{"compound": "orthorhombic AgNb14O36", "space_group": "Immm, #71", "method": "r²SCAN", "unit cell volume [Å³]": 1440, "number of atoms in the cell": 102}
{"compound": "Fe6InSb", "space_group": "P4/mmm", "method": "PET-OMat-S (machine-learned potential)", "volume of the unit cell [Å³]": 109.9, "number of atoms in the cell": 8}